compound; space group; method; result
InAuMgS2; P3; r²SCAN+rVV10; "unit-cell volume 1409 Å³; number of atoms in the cell 70; volume per atom 20.13 Å³"
bismuth triiodide (BiI3); P-31m; LDA; unit-cell volume (8 atoms) 317.6 Å³
V3KO7; C2/m; r²SCAN+U; "unit cell volume (44 atoms) 571.1 Å³; volume per atom 12.98 Å³"
CdBeTe2; I-42d; r2SCAN; "unit cell volume 450.9 Å³; number of atoms in the cell 16"
Ta4V2C3N3; P3m1; MS-PBEl; "conventional cell volume (12 atoms) 125.2 Å³; volume per atom 10.43 Å³"
zinc-blende SiGe; -; PW91; "conventional cell volume 176.3 Å³; number of formula units Z 4"
Ca4Zn2Al; R-3m; HSE06; "volume of the unit cell (hexagonal axes) 610.9 Å³; number of atoms in the cell 21"
Ge6S2SeTe3; Pmmm; PBEsol; "conventional cell volume (12 atoms) 276.2 Å³; volume per atom 23.02 Å³"